Crystal  Space group  Method  Result
Cd1 O1  P6_3/m, hexagonal  r2SCAN meta-GGA  unit cell volume 235.9 Å³; number of formula units Z 6; volume per atom 19.66 Å³
B5N3PAs  Imm2  r2SCAN meta-GGA  unit cell volume 166.8 Å³; number of atoms in the cell 20; volume per atom 8.339 Å³